We ran r²SCAN on Y4Rh9Ga5 in #166 and found that its spectral extent of optical hyperbolicity is 0.00 eV and its average interband contribution to Im(ε) in the 800–2500 nm range is 47.
We ran r²SCAN on CaNi4SbAs2 in #123 and found that its spectral extent of optical hyperbolicity is 0.00 eV and its average interband contribution to Im(ε) in the 800–2500 nm range is 24.
When CaLa2BiN in #123 is calculated with r2SCAN+rVV10, the spectral extent of optical hyperbolicity is 0.00 eV and the average interband contribution to Im(ε) in the 800–2500 nm range is 15.
When Sc5Ir4Al in #123 is calculated with r²SCAN, the spectral extent of optical hyperbolicity is 0.00 eV and the average interband contribution to Im(ε) in the 800–2500 nm range is 43.
We ran r²SCAN on Zr3TiC2Sb2 in P3m1 and found that its spectral extent of optical hyperbolicity is 0.00 eV and its average interband contribution to Im(ε) in the 800–2500 nm range is 31.
We ran r²SCAN on Rh3Pt in #12 and found that its spectral extent of optical hyperbolicity is 0.00 eV and its average interband contribution to Im(ε) in the 800–2500 nm range is 66.
We ran r2SCAN+rVV10 on Sn4Bi3 in R-3m and found that its spectral extent of optical hyperbolicity is 0.00 eV and its average interband contribution to Im(ε) in the 800–2500 nm range is 114.
We ran r²SCAN on Ni6In2AlSn3 in #25 and found that its spectral extent of optical hyperbolicity is 0.00 eV and its average interband contribution to Im(ε) in the 800–2500 nm range is 32.